According to SevenNet-0 (machine-learned potential), monoclinic ZnHg$_{4}$Se$_{2}$Te$_{3}$ in C2/m, monoclinic has a cell volume (20 atoms) of 534.3 Å³.
At the DFT (r2SCAN) level, cubic W in Im$\bar{3}$m, cubic shows a unit cell volume of 31.96 Å³ and a number of atoms in the cell of 2.
According to AM05, FeGa3 in P42/mnm has a unit cell volume of 245.8 Å³ and a number of formula units Z of 4.
According to r2SCAN+rVV10, hexagonal KBH$_{4}$ in P6$_{3}$mc, hexagonal has a unit cell volume of 134.8 Å³ and a number of formula units Z of 2.
According to WC, quartz (SiO$_{2}$) in P3$_{2}$21, trigonal has a volume of the unit cell of 117.4 Å³ and a number of formula units Z of 3.
According to DFT (PBEsol), orthorhombic TaV$_{5}$CrGa in Pmm2, orthorhombic has a volume of the unit cell of 107.9 Å³, a number of formula units Z of 1 and a volume per atom of 13.49 Å³.
At the DFT-LDA level, trigonal KGeP in P3m1, trigonal shows a volume of the unit cell (3 atoms) of 71.23 Å³.
According to r2SCAN+rVV10, tetragonal Ga$_{4}$SnAs$_{2}$Te in I$\bar{4}$2m, tetragonal has a unit-cell volume (16 atoms) of 414.4 Å³.
At the rigid-ion Morse (force field) level, TiSiO4 in F-43m shows a cell volume of 480.4 Å³ and a number of atoms in the cell of 24.
At the DFT (PBEsol) level, rhombohedral BaHgSe$_{2}$ in R$\bar{3}$m, rhombohedral shows a unit-cell volume (hexagonal axes, 12 atoms) of 512.7 Å³.
At the DFT (PBE) level, tetragonal Pb$_{2}$SnTiO$_{6}$ in P4/mmm, tetragonal shows a cell volume V of 132.2 Å³, a number of atoms in the cell of 10 and a volume per atom of 13.22 Å³.
According to DFT (PBEsol), tetragonal TiCu$_{2}$Ni$_{2}$ in I4/mmm, tetragonal has a cell volume V (Z = 2) of 119.1 Å³.
At the DFT (PBEsol) level, orthorhombic Mg$_{2}$Cu in Fddd, orthorhombic shows a unit cell volume of 845.7 Å³, a number of atoms in the cell of 48 and a volume per atom of 17.62 Å³.
According to DFT (r2SCAN), orthorhombic GaAl$_{2}$PAs$_{2}$ in Imm2, orthorhombic has a volume of the unit cell of 263.8 Å³ and a number of formula units Z of 2.
At the rev-vdW-DF2 level, W2SeTe3 in P3m1 shows a unit cell volume of 144.9 Å³ and a number of formula units Z of 1.
At the DFT-LDA level, monoclinic Cd$_{2}$Sn$_{2}$As$_{3}$P in C2, monoclinic shows a unit-cell volume of 422.6 Å³ and a number of formula units Z of 2.
According to DFT (r2SCAN), monoclinic Ba$_{3}$NF$_{3}$ in P2$_{1}$/m, monoclinic has a unit cell volume of 319.3 Å³, a number of formula units Z of 2 and a volume per atom of 22.81 Å³.
According to DFT (PBEsol), monoclinic Ca$_{4}$IrN$_{3}$ in P2$_{1}$/m, monoclinic has a cell volume (Z = 2) of 282.2 Å³.
At the DFT-LDA level, Sc2Se3 in R-3m shows a unit cell volume (hexagonal axes) of 339.4 Å³ and a number of atoms in the cell of 15.
At the r2SCAN+rVV10 level, trigonal NaCaPuCl$_{6}$ in P$\bar{3}$1c, trigonal shows a unit cell volume of 501.7 Å³ and a number of atoms in the cell of 18.
At the CHGNet 0.3.0 (machine-learned potential) level, tetragonal Nb$_{3}$Ni$_{4}$ in I4/mmm, tetragonal shows a cell volume of 196.9 Å³ and a number of formula units Z of 2.
According to hybrid DFT (HSE06), monoclinic SrInSn$_{4}$ in C2/m, monoclinic has a cell volume V (Z = 2) of 353.0 Å³.
At the DFT (PBEsol) level, trigonal TaV$_{3}$Ga$_{2}$C$_{2}$ in P3m1, trigonal shows a unit cell volume (Z = 1) of 98.00 Å³ and a volume per atom of 12.25 Å³.
According to rVV10, ZrMo2WTe8 in Pm has a unit cell volume of 327.4 Å³ and a number of formula units Z of 1.
At the DFT (r2SCAN) level, monoclinic Sn$_{6}$Se$_{5}$Te in C2/m, monoclinic shows a unit-cell volume of 673.0 Å³ and a number of formula units Z of 2.
At the DFT-LDA level, tetragonal Nb$_{2}$N in P4$_{2}$/mnm, tetragonal shows a unit-cell volume (Z = 2) of 79.03 Å³ and a volume per atom of 13.17 Å³.
According to DFT (PBEsol), orthorhombic Ba$_{2}$SrY$_{3}$Ag$_{3}$Sn$_{3}$ in Imm2, orthorhombic has a unit cell volume of 677.1 Å³, a number of formula units Z of 2 and a volume per atom of 28.21 Å³.
According to BLYP, 2H-YCuO$_{2}$ in P6$_{3}$/mmc, hexagonal has a volume of the unit cell (Z = 2) of 129.2 Å³.
According to DFT (PBE), hexagonal ThIr$_{3}$B$_{2}$ in P6/mmm, hexagonal has a cell volume V of 84.42 Å³ and a number of atoms in the cell of 6.
According to DFT-LDA, NiB in Cmcm has a volume of the unit cell (8 atoms) of 60.85 Å³.
At the hybrid DFT (HSE06) level, orthorhombic SrCuO$_{2}$ in Cmcm, orthorhombic shows a unit-cell volume of 223.0 Å³, a number of atoms in the cell of 16 and a volume per atom of 13.93 Å³.
At the LAK level, B2 CoAl in Pm-3m shows a cell volume V (2 atoms) of 23.96 Å³ and a volume per atom of 11.98 Å³.